hexagonal cadmium(II) sulfide (CdS) (space group No. 186), Ag incorporated on the Cd sublattice, Wyckoff 2b, x = 1/3, y = 2/3, z = 0.25, at the chemical potential limit most favourable to the defect by r2SCAN+rVV10 with HSE06 band edges (remark: further charges may be stable) => formation energy in the 0 charge state with the Fermi level at the valence band maximum 0.82 eV, formation energy in the -1 charge state with the Fermi level at the valence band maximum 1.79 eV
alpha-aluminium oxide by r²SCAN => mean CLTE (1000 K) 8.5 ×10⁻⁶ K⁻¹, mean CLTE (1300 K) 8.6 ×10⁻⁶ K⁻¹